Computed values

At the MEAM (force field) level, rhombohedral Co3Fe4 (R-3m) shows a cell volume V (hexagonal axes, Z = 3) of 244.1 Å³.
According to MACE-MPA-0 (machine-learned potential), orthorhombic Al5Rh (Amm2) has a unit cell volume (12 atoms) of 180.6 Å³ and a volume per atom of 15.05 Å³.
According to PBEsol, cubic InMgMn6C2 (Fm-3m) has a unit-cell volume (40 atoms) of 456.1 Å³.
At the vdW-DF-cx level, Rb2Zn3(SeO3)4 (P21/c) shows a unit cell volume of 1457 Å³ and a number of formula units Z of 4.